DFT results

formula & space group & system & functional & remark & result \\
\hline
C2H5LiS & No. 14 & positive charge carriers (holes) & HSE06+SOC & - & peak thermoelectric power factor per relaxation time at 300 K 16 ×10¹⁰ W/(m K² s); peak thermoelectric power factor per relaxation time at 600 K 15 ×10¹⁰ W/(m K² s); peak thermoelectric power factor per relaxation time at 900 K 13 ×10¹⁰ W/(m K² s) \\
PdV2O6 & No. 15 & positive charge carriers (holes) & HSE06+SOC & - & peak thermoelectric power factor per relaxation time at 300 K 7.1 ×10¹⁰ W/(m K² s); peak thermoelectric power factor per relaxation time at 600 K 15 ×10¹⁰ W/(m K² s); peak thermoelectric power factor per relaxation time at 900 K 20 ×10¹⁰ W/(m K² s) \\
cristobalite-like GeSe2 & No. 122 & conduction electrons & r2SCAN+SOC & - & peak τ-scaled power factor σS²/τ at 600 K under the constraint abs(S) ≥ 100 μV K⁻¹ 19 ×10¹⁰ W/(m K² s) \\
MgSnTeO6 & P321 & holes & r2SCAN+SOC & The holes are so heavy that they may hop rather than move in bands, which the calculation assumes & peak thermoelectric power factor per relaxation time at 300 K 14 ×10¹⁰ W/(m K² s); peak thermoelectric power factor per relaxation time at 600 K 13 ×10¹⁰ W/(m K² s); peak thermoelectric power factor per relaxation time at 900 K 13 ×10¹⁰ W/(m K² s) \\
PdGeS & No. 29 & conduction electrons & r2SCAN+SOC & The undoped crystal's own electrons and holes change the coefficient by 10 μV/K or more up to 10¹⁹ per cm³ at 600 K and up to 10²⁰ at 900 K, and the second set's often at heavier doping and lower temperature too. Those values hang on the gap, and on giving electrons and holes the same relaxation time. r2SCAN usually makes a gap too narrow. HSE06 gives these bands a gap of 0.46 eV & peak τ-scaled power factor σS²/τ at 300 K under the constraint abs(S) ≥ 100 μV K⁻¹ 6.5 ×10¹⁰ W/(m K² s); peak τ-scaled power factor σS²/τ at 600 K under the constraint abs(S) ≥ 100 μV K⁻¹ 24 ×10¹⁰ W/(m K² s) \\
α-AuSe & - & positive charge carriers (holes) & HSE06+SOC & - & peak thermoelectric power factor per relaxation time at 600 K 6.0 ×10¹⁰ W/(m K² s); peak thermoelectric power factor per relaxation time at 900 K 10 ×10¹⁰ W/(m K² s) \\
rocksalt LaAs & - & conduction electrons & HSE06+SOC & - & peak thermoelectric power factor per relaxation time at 300 K 5.2 ×10¹⁰ W/(m K² s); peak thermoelectric power factor per relaxation time at 600 K 17 ×10¹⁰ W/(m K² s); peak thermoelectric power factor per relaxation time at 900 K 33 ×10¹⁰ W/(m K² s) \\
BaSe2F10 & C2/c & holes & r2SCAN+SOC & - & peak thermoelectric power factor per relaxation time at 300 K 18 ×10¹⁰ W/(m K² s); peak thermoelectric power factor per relaxation time at 600 K 20 ×10¹⁰ W/(m K² s); peak thermoelectric power factor per relaxation time at 900 K 18 ×10¹⁰ W/(m K² s) \\
LuAl3C3 & No. 194 & conduction electrons & HSE06+SOC & - & peak thermoelectric power factor per relaxation time at 300 K 10 ×10¹⁰ W/(m K² s); peak thermoelectric power factor per relaxation time at 600 K 29 ×10¹⁰ W/(m K² s); peak thermoelectric power factor per relaxation time at 900 K 54 ×10¹⁰ W/(m K² s) \\
In2Ge2O7 & Fd-3m & holes & HSE06+SOC & - & peak thermoelectric power factor per relaxation time at 300 K 33 ×10¹⁰ W/(m K² s); peak thermoelectric power factor per relaxation time at 600 K 39 ×10¹⁰ W/(m K² s); peak thermoelectric power factor per relaxation time at 900 K 38 ×10¹⁰ W/(m K² s) \\
IOF3 & No. 19 & positive charge carriers (holes) & r2SCAN+SOC & - & peak thermoelectric power factor per relaxation time at 300 K 6.0 ×10¹⁰ W/(m K² s); peak thermoelectric power factor per relaxation time at 600 K 14 ×10¹⁰ W/(m K² s); peak thermoelectric power factor per relaxation time at 900 K 18 ×10¹⁰ W/(m K² s) \\
Hg4BeSe5 & No. 82 & positive charge carriers (holes) & HSE06+SOC & - & peak τ-scaled power factor σS²/τ at 300 K under the constraint abs(S) ≥ 100 μV K⁻¹ 6.0 ×10¹⁰ W/(m K² s); peak τ-scaled power factor σS²/τ at 600 K under the constraint abs(S) ≥ 100 μV K⁻¹ 21 ×10¹⁰ W/(m K² s) \\
Sr6N2Te3 & No. 139 & conduction electrons & r2SCAN+SOC & The undoped crystal's own electrons and holes change the coefficient by 10 μV/K or more up to 10¹⁸ per cm³ at 900 K, and the second set's often at heavier doping and lower temperature too. Those values hang on the gap, and on giving electrons and holes the same relaxation time. r2SCAN usually makes a gap too narrow. HSE06 gives these bands a gap of 1.59 eV & peak thermoelectric power factor per relaxation time at 300 K 5.6 ×10¹⁰ W/(m K² s); peak thermoelectric power factor per relaxation time at 600 K 14 ×10¹⁰ W/(m K² s); peak thermoelectric power factor per relaxation time at 900 K 22 ×10¹⁰ W/(m K² s) \\
rocksalt CsF & No. 225 & positive charge carriers (holes) & r2SCAN+SOC & - & peak thermoelectric power factor per relaxation time at 300 K 38 ×10¹⁰ W/(m K² s); peak thermoelectric power factor per relaxation time at 600 K 75 ×10¹⁰ W/(m K² s); peak thermoelectric power factor per relaxation time at 900 K 97 ×10¹⁰ W/(m K² s) \\
SrCuSbOSe2 & No. 11 & positive charge carriers (holes) & r2SCAN+SOC & The undoped crystal's own electrons and holes change the coefficient by 10 μV/K or more up to 10¹⁸ per cm³ at 900 K, and the second set's often at heavier doping and lower temperature too. Those values hang on the gap, and on giving electrons and holes the same relaxation time. r2SCAN usually makes a gap too narrow. HSE06 gives these bands a gap of 1.78 eV & peak thermoelectric power factor per relaxation time at 300 K 13 ×10¹⁰ W/(m K² s); peak thermoelectric power factor per relaxation time at 600 K 26 ×10¹⁰ W/(m K² s) \\
BaSrMgAsP & No. 36 & conduction electrons & HSE06+SOC & - & peak τ-scaled power factor σS²/τ at 300 K under the constraint abs(S) ≥ 100 μV K⁻¹ 3.5 ×10¹⁰ W/(m K² s); peak τ-scaled power factor σS²/τ at 600 K under the constraint abs(S) ≥ 100 μV K⁻¹ 9.6 ×10¹⁰ W/(m K² s); peak τ-scaled power factor σS²/τ at 900 K under the constraint abs(S) ≥ 100 μV K⁻¹ 26 ×10¹⁰ W/(m K² s) \\
BaAg2TiS4 & No. 23 & positive charge carriers (holes) & r2SCAN+SOC & The undoped crystal's own electrons and holes change the coefficient by 10 μV/K or more up to 10¹⁸ per cm³ at 600 K and up to 10¹⁹ at 900 K, and the second set's often at heavier doping and lower temperature too. Those values hang on the gap, and on giving electrons and holes the same relaxation time. r2SCAN usually makes a gap too narrow. HSE06 gives these bands a gap of 1.25 eV & peak thermoelectric power factor per relaxation time at 300 K 2.6 ×10¹⁰ W/(m K² s); peak thermoelectric power factor per relaxation time at 600 K 6.9 ×10¹⁰ W/(m K² s); peak thermoelectric power factor per relaxation time at 900 K 12 ×10¹⁰ W/(m K² s) \\
Ag2PbO2 & No. 15 & conduction electrons & r2SCAN+SOC & - & peak thermoelectric power factor per relaxation time at 300 K 3.1 ×10¹⁰ W/(m K² s); peak thermoelectric power factor per relaxation time at 600 K 11 ×10¹⁰ W/(m K² s); peak thermoelectric power factor per relaxation time at 900 K 23 ×10¹⁰ W/(m K² s) \\
Ba2SrMoO6 & No. 12 & conduction electrons & HSE06+SOC & - & peak thermoelectric power factor per relaxation time at 300 K 13 ×10¹⁰ W/(m K² s); peak thermoelectric power factor per relaxation time at 600 K 33 ×10¹⁰ W/(m K² s); peak thermoelectric power factor per relaxation time at 900 K 47 ×10¹⁰ W/(m K² s) \\
PtSnTe & Pca21 & electrons & HSE06+SOC & - & peak τ-scaled power factor σS²/τ at 300 K under the constraint abs(S) ≥ 100 μV K⁻¹ 3.8 ×10¹⁰ W/(m K² s); peak τ-scaled power factor σS²/τ at 600 K under the constraint abs(S) ≥ 100 μV K⁻¹ 20 ×10¹⁰ W/(m K² s); peak τ-scaled power factor σS²/τ at 900 K under the constraint abs(S) ≥ 100 μV K⁻¹ 46 ×10¹⁰ W/(m K² s) \\
HfZr3O8 & No. 1 & conduction electrons & r2SCAN+SOC & - & peak thermoelectric power factor per relaxation time at 300 K 17 ×10¹⁰ W/(m K² s); peak thermoelectric power factor per relaxation time at 600 K 35 ×10¹⁰ W/(m K² s); peak thermoelectric power factor per relaxation time at 900 K 45 ×10¹⁰ W/(m K² s) \\
AgIn(SeO4)2 & No. 12 & conduction electrons & r2SCAN+SOC & - & peak thermoelectric power factor per relaxation time at 300 K 2.7 ×10¹⁰ W/(m K² s); peak thermoelectric power factor per relaxation time at 600 K 7.5 ×10¹⁰ W/(m K² s); peak thermoelectric power factor per relaxation time at 900 K 13 ×10¹⁰ W/(m K² s) \\
WO3 & Cmcm & holes & HSE06+SOC & - & peak thermoelectric power factor per relaxation time at 300 K 31 ×10¹⁰ W/(m K² s); peak thermoelectric power factor per relaxation time at 600 K 62 ×10¹⁰ W/(m K² s); peak thermoelectric power factor per relaxation time at 900 K 87 ×10¹⁰ W/(m K² s) \\
YInS3 & No. 11 & positive charge carriers (holes) & r2SCAN+SOC & - & peak thermoelectric power factor per relaxation time at 300 K 8.2 ×10¹⁰ W/(m K² s); peak thermoelectric power factor per relaxation time at 600 K 15 ×10¹⁰ W/(m K² s); peak thermoelectric power factor per relaxation time at 900 K 22 ×10¹⁰ W/(m K² s) \\
smithsonite (ZnCO3) & - & positive charge carriers (holes) & HSE06+SOC & - & peak thermoelectric power factor per relaxation time at 300 K 35 ×10¹⁰ W/(m K² s); peak thermoelectric power factor per relaxation time at 600 K 64 ×10¹⁰ W/(m K² s); peak thermoelectric power factor per relaxation time at 900 K 80 ×10¹⁰ W/(m K² s) \\
NH4AgMoS4 & No. 82 & conduction electrons & r2SCAN+SOC & The undoped crystal's own electrons and holes change the coefficient by 10 μV/K or more up to 10¹⁸ per cm³ at 900 K, and the second set's often at heavier doping and lower temperature too. Those values hang on the gap, and on giving electrons and holes the same relaxation time. r2SCAN usually makes a gap too narrow. HSE06 gives these bands a gap of 2.02 eV & peak τ-scaled power factor σS²/τ at 300 K under the constraint abs(S) ≥ 100 μV K⁻¹ 8.7 ×10¹⁰ W/(m K² s) \\
K2P2S6 & No. 71 & positive charge carriers (holes) & r2SCAN+SOC & - & peak thermoelectric power factor per relaxation time at 300 K 15 ×10¹⁰ W/(m K² s); peak thermoelectric power factor per relaxation time at 600 K 27 ×10¹⁰ W/(m K² s); peak thermoelectric power factor per relaxation time at 900 K 39 ×10¹⁰ W/(m K² s) \\
brannerite-type CdV2O6 & - & conduction electrons & r2SCAN+SOC & - & peak thermoelectric power factor per relaxation time at 300 K 24 ×10¹⁰ W/(m K² s); peak thermoelectric power factor per relaxation time at 600 K 38 ×10¹⁰ W/(m K² s); peak thermoelectric power factor per relaxation time at 900 K 40 ×10¹⁰ W/(m K² s) \\
C14H24Ag2F4O4S4 & No. 2 & conduction electrons & HSE06+SOC & The electrons are so heavy that they may hop rather than move in bands, which the calculation assumes & peak thermoelectric power factor per relaxation time at 300 K 4.8 ×10¹⁰ W/(m K² s); peak thermoelectric power factor per relaxation time at 600 K 4.0 ×10¹⁰ W/(m K² s); peak thermoelectric power factor per relaxation time at 900 K 3.7 ×10¹⁰ W/(m K² s) \\
SmN & No. 225 & positive charge carriers (holes) & r2SCAN+SOC & The undoped crystal's own electrons and holes change the coefficient by 10 μV/K or more up to 10¹⁹ per cm³ at 300 K, up to 10²⁰ at 600 K and up to 10²⁰ at 900 K, and the second set's often at heavier doping and lower temperature too. Those values, of which some even have their sign reversed, hang on the gap, and on giving electrons and holes the same relaxation time. r2SCAN usually makes a gap too narrow. In the DFT code and without spin-orbit coupling, HSE06 gives these bands a gap of 0.65 eV & peak thermoelectric power factor per relaxation time at 300 K 28 ×10¹⁰ W/(m K² s); peak thermoelectric power factor per relaxation time at 600 K 93 ×10¹⁰ W/(m K² s); peak thermoelectric power factor per relaxation time at 900 K 160 ×10¹⁰ W/(m K² s) \\
Ba2CaMoO6 & Fm-3m & holes & HSE06+SOC & - & peak thermoelectric power factor per relaxation time at 300 K 35 ×10¹⁰ W/(m K² s); peak thermoelectric power factor per relaxation time at 600 K 57 ×10¹⁰ W/(m K² s); peak thermoelectric power factor per relaxation time at 900 K 65 ×10¹⁰ W/(m K² s) \\
LiAg3O2 & Ibam & holes & r2SCAN+SOC & The undoped crystal's own electrons and holes change the coefficient by 10 μV/K or more up to 10¹⁸ per cm³ at 900 K, and the second set's often at heavier doping and lower temperature too. Those values hang on the gap, and on giving electrons and holes the same relaxation time. r2SCAN usually makes a gap too narrow. HSE06 gives these bands a gap of 1.83 eV & peak τ-scaled power factor σS²/τ at 300 K under the constraint abs(S) ≥ 100 μV K⁻¹ 6.2 ×10¹⁰ W/(m K² s) \\